Simulation summary

crystal, space group, functional, elastic stiffness C11 [GPa], elastic stiffness C12 [GPa], elastic stiffness C13 [GPa], elastic stiffness C33 [GPa], elastic stiffness C44 [GPa], elastic stiffness C14 [GPa]
Ba2Ag6In, P-3m1, r²SCAN, 62.1, 39.9, 43.9, 72.3, 23.0, 6.9